| Formula | Symmetry | System | Method | Remark | Result |
|---|---|---|---|---|---|
| KCmO2 | R-3m | - | r2SCAN | - | energy above the convex hull 0.0 meV/atom; energy of cohesion 5.35 eV/atom; density 7.64 g/cm3; total magnetization 0.00 μB per formula unit; E_form (SOC) -2.754 eV/atom |
| cristobalite-type BPO4 | I-4 | (100) surface, ending in half a plane of O over O | r2SCAN | - | outward shift δz of outer O atoms with respect to mid-slab 0.04 Å |
| In₄CdAs₄Se (11-20) surface | R3m | 4.3 Å film | HSE06 | - | surface electron affinity (EA) 3.4 eV |
| Ta4NiP | P4/mcc | - | r2SCAN | - | C11 401 GPa; C12 168 GPa; C13 139 GPa; C33 420 GPa; C44 120 GPa; C66 124 GPa |
| USbTe (100) surface | P4/nmm | terminated by half a layer of USbTe, with USbTe beneath | r2SCAN+rVV10 | - | surface energy σ 1.1 J/m² |
| VHf₄C₅ (001) surface | I4/mmm | 11.2 Å film | vdW-DF3-opt2 | doubtful: it includes the strain energy of another functional's geometry | surface energy σ 2.0 J/m² |
| Ir₃Rh₄Mg | C2/m | - | r2SCAN | - | nearest-neighbour Ir–Ir distance 2.66 Å; nearest-neighbour bond length d(Rh–Ir) 2.66 Å; nearest-neighbour Rh–Rh distance 2.67 Å; nearest-neighbour bond length d(Mg–Rh) 2.71 Å |
| Ta2Ir3B5 | Imm2 | - | r2SCAN | - | Ta 5d partial density of states at the Fermi level per eV per Ta atom 0.39; Ir 5d partial density of states at the Fermi level per eV per Ir atom 0.34; B 2p partial density of states at the Fermi level per eV per B atom 0.11 |
| NiNb₂Se₂S₄ | C2/m | at 300 K | r2SCAN+rVV10 | - | a-axis phonon thermal conductivity κ_ph 2.5 W m⁻¹ K⁻¹; lattice contribution to the b-axis thermal conductivity 30 W m⁻¹ K⁻¹; lattice thermal conductivity along the c axis 12 W m⁻¹ K⁻¹ |
| ordered Pt₂Sn₀.₅Ge₀.₅ | C2/c | - | HSE06 | - | computed energy gap 0.0 eV |
| C24H12Br2F8N6O2 | P-1 | - | r2SCAN+rVV10 | - | average QTAIM charge of C 0.39 e; average QTAIM charge of H 0.19 e; average QTAIM charge of O -0.79 e; average QTAIM charge of N -0.80 e; average QTAIM charge of Br 0.06 e; average QTAIM charge of F -0.68 e |
| Cu₂SrO₃ | Cmmm | - | r2SCAN | - | average on-site plus induced spin moment μ_s per Cu 0.63 Bohr magnetons |
| BiAs₃Se₆ | P2₁/m | - | r2SCAN+rVV10 shifted to the HSE06 gap | - | static refractive index n(0) 4.01; electronic dielectric constant 16.1; 589 nm refractive index 5.05; birefringence Δn at long wavelengths 0.718; optical anisotropy Δn (589 nm) 1.504; direct-transition absorption onset at α = 1 × 10⁴ cm⁻¹ 1.23 eV |
| A15 AuV₃ | - | - | r2SCAN | - | vibrational free energy at 50 K 33 meV/atom; vibrational free energy at 100 K 30 meV/atom; vibrational free energy at 200 K 13 meV/atom; vibrational free energy at 298 K -15 meV/atom; vibrational free energy at 600 K -142 meV/atom; vibrational free energy at 1000 K -370 meV/atom |
| Zn₃Rh | I4/mmm | - | r2SCAN | - | CIE 1976 lightness 70; a* (CIELAB colour) 1; CIELAB b* -1; chroma C* 1 |
| ordered Mg₀.₂₅Cd₀.₇₅S₀.₂₅Te₀.₇₅ | R3m | - | r2SCAN | - | computed energy gap 0.9 eV |